First-principles data

## monoclinic SiO₂ (P2₁, No. 4)
r2SCAN results
cell volume V (Z = 4): 179.3 Å³